When Ca2 P2 Zn1 (Cmc21, No. 36) is calculated with hybrid DFT (HSE06), the calculated smallest valence-to-conduction band separation at the same k-point is 2.01 eV.